crystal & symmetry & experimental value & functional & heat capacity at constant pressure at 300 K by r2SCAN [J/(mol K)] \\
\hline
Cu2CdGeTe4 & I-42m & - & r2SCAN+rVV10, quasi-harmonic to first order, at constant pressure, with the electrons' part, if any & 194.4 \\
β-molybdenum monoboride (MoB) & - & MoB (phase not stated): heat capacity = 39.2 J/(mol K) & r2SCAN, quasi-harmonic to first order, at constant pressure, with the electrons' part, if any & 37.8 \\
α-quartz germanium dioxide (GeO2) & No. 154 & heat capacity = 12.45 cal/(mol K) (hexagonal, 298.15 K) & r2SCAN, quasi-harmonic to first order, at constant pressure, with the electrons' part, if any & 52.5 \\
V8O & No. 136 & - & r2SCAN, quasi-harmonic to first order, at constant pressure, with the electrons' part, if any & 202.5 \\
Ti4GaC2 & No. 63 & - & r2SCAN, quasi-harmonic to first order, at constant pressure, with the electrons' part, if any & 142.1 \\
Sc3Ni2Os4 & No. 141 & - & r2SCAN, quasi-harmonic to first order, at constant pressure, with the electrons' part, if any & 218.7 \\
3R-copper scandium oxide (CuScO2) & - & - & r2SCAN, quasi-harmonic to first order, at constant pressure, with the electrons' part, if any & 78.8 \\
alpha-strontium metatantalate (SrTa2O6) & - & - & r2SCAN, quasi-harmonic to first order, at constant pressure, with the electrons' part, if any & 173.7 \\
Si7C & P-43m & - & r2SCAN, quasi-harmonic to first order, at constant pressure, with the electrons' part, if any & 152.0 \\
ordered Sn0.75Ge0.25Te & No. 160 & - & r2SCAN+rVV10, quasi-harmonic to first order, at constant pressure, with the electrons' part, if any & 49.8 \\
stannite Cu2HgSiTe4 & I-42m & - & r2SCAN, quasi-harmonic to first order, at constant pressure, with the electrons' part, if any & 192.8 \\
NiP & Fm-3m & - & r2SCAN, quasi-harmonic to first order, at constant pressure, with the electrons' part, if any & 44.4 \\
Pt2HfO6 & No. 31 & - & r2SCAN, quasi-harmonic to first order, at constant pressure, with the electrons' part, if any & 163.8 \\
Cu2InBSe4 & No. 82 & - & r2SCAN, quasi-harmonic to first order, at constant pressure, with the electrons' part, if any & 184.0 \\
strontianite (strontium carbonate) (SrCO3) & - & heat capacity = 81.4 J/(mol K) (298 K) & r2SCAN, quasi-harmonic to first order, at constant pressure, with the electrons' part, if any & 84.0 \\
Li2MgCl4 & No. 227 & - & r2SCAN+rVV10, quasi-harmonic to first order, at constant pressure, with the electrons' part, if any & 166.6 \\
ordered Sc0.25Al0.75N & No. 8 & - & r2SCAN, quasi-harmonic to first order, at constant pressure, with the electrons' part, if any & 32.4 \\
Y2GeS & No. 141 & - & r2SCAN, quasi-harmonic to first order, at constant pressure, with the electrons' part, if any & 95.6 \\
LaHf3N4 & R-3m & - & r2SCAN, quasi-harmonic to first order, at constant pressure, with the electrons' part, if any & 164.8 \\
NaSbTe2 & No. 166 & - & r2SCAN+rVV10, quasi-harmonic to first order, at constant pressure, with the electrons' part, if any & 101.2 \\
CuBe3AlO5 & P3m1 & - & r2SCAN, quasi-harmonic to first order, at constant pressure, with the electrons' part, if any & 150 \\
Sr4SnN4 & No. 2 & - & r2SCAN, quasi-harmonic to first order, at constant pressure, with the electrons' part, if any & 197.1 \\
TiAuGa2 & P4/mmm & - & r2SCAN, quasi-harmonic to first order, at constant pressure, with the electrons' part, if any & 99.6 \\
Th3Ga2S2 & R-3m & - & r2SCAN, quasi-harmonic to first order, at constant pressure, with the electrons' part, if any & 170.1 \\